Calculated properties

We ran GFN1-xTB (tight binding) on Al4As3P [Pmm2] and found that its unit cell volume is 172.4 Å³, its number of formula units Z is 1 and its volume per atom is 21.55 Å³.

We ran r2SCAN on Mn2Si6Ti [C222] and found that its unit cell volume is 220.9 Å³ and its number of atoms in the cell is 18.

When Cd3Se2Te3Zn2 [R3m] is calculated with PBEsol, the unit cell volume (hexagonal axes) is 875.2 Å³ and the number of formula units Z is 3.

When LaGa6Pd [P4/mmm] is calculated with PET-MAD-S 1.6 (machine-learned potential), the unit cell volume is 151.1 Å³ and the number of formula units Z is 1.

We ran PBEsol on AgNb [Cmme] and found that its unit cell volume is 135.9 Å³ and its number of formula units Z is 4.

When As4La5P [R-3m] is calculated with r2SCAN, the unit cell volume (hexagonal axes) is 881.5 Å³, the number of formula units Z is 3 and the volume per atom is 29.38 Å³.

When antifluorite Mg2Pb is calculated with LDA, the unit cell volume (12 atoms) is 305.3 Å³ and the volume per atom is 25.44 Å³.

When BGa3P4 [P-4m2] is calculated with LDA, the unit cell volume (Z = 1) is 141.5 Å³.

We ran MS2 on rock-salt LaN and found that its unit cell volume is 146.7 Å³ and its number of atoms in the cell is 8.

When Ir2AlSi2 [P-3m1] is calculated with PET-OMat-S (machine-learned potential), the unit cell volume is 75.02 Å³ and the number of atoms in the cell is 5.

When BaCaO6Zr2 [Amm2] is calculated with PBEsol, the unit cell volume is 286.4 Å³ and the number of formula units Z is 2.

When CS2Sn2 [I4/mmm] is calculated with LDA, the unit cell volume (10 atoms) is 173.4 Å³.

When Sc3Ga5BAl3N12 [P31m] is calculated with PET-MAD-S 1.6 (machine-learned potential), the unit cell volume is 271.8 Å³ and the number of atoms in the cell is 24.

When Ag2Fe2O5Zr [P1] is calculated with r2SCAN+U, the unit cell volume (20 atoms) is 274.0 Å³.

We ran HSE06 on Mg6S5Se [R3] and found that its unit cell volume (hexagonal axes, Z = 3) is 834.8 Å³.

When GeMg4Sn [P4/mmm] is calculated with r2SCAN, the unit cell volume is 141.8 Å³ and the number of formula units Z is 1.